Simulation summary

Q: What does DFT-LDA give for WCo4Al3 (I4/mmm) (remark: another spin order may be lower)?
A: The magnetic moment is 2.21 μB per formula unit.

Q: What does HSE06+D3 give for ZnIn2Se4 (P63mc)?
A: The magnetic moment is 0.00 μB per formula unit.

Q: What does r²SCAN+U give for Tl3Cd2NiF9 (#164)?
A: The magnetic moment is 0.00 μB per formula unit.

Task: estimate the r2SCAN meta-GGA result for BaPtSn2 (Cmcm).
Answer: magnetic moment 0.00 μB per formula unit

Q: What does HSE06 hybrid DFT give for SrPb3TiVO8 (#38) (remark: another spin order may be lower)?
A: The magnetic moment is 1.00 μB per formula unit.

Task: estimate the r2SCAN meta-GGA result for LiPd6B (R-3).
Answer: magnetic moment 0.00 μB per formula unit

Q: What does r2SCAN meta-GGA give for Sr3UN4 (#42)?
A: The magnetic moment is 0.00 μB per formula unit.

Q: What does r2SCAN meta-GGA give for Ca4YO4N (I4/m)?
A: The magnetic moment is 0.00 μB per formula unit.

Task: estimate the r²SCAN+U result for GeVF5 (#15) (remark: the magnetic order is undecided).
Answer: magnetic moment 2.00 μB per formula unit

Q: What does r2SCAN meta-GGA give for hexagonal WSi2 (#180)?
A: The magnetic moment is 0.00 μB per formula unit.

Q: What does r2SCAN meta-GGA give for CsSr2OsO5 (Immm)?
A: The magnetic moment is 0.00 μB per formula unit.

Task: estimate the r2SCAN meta-GGA result for FePd6Zn2 (#136).
Answer: magnetic moment 4.19 μB per formula unit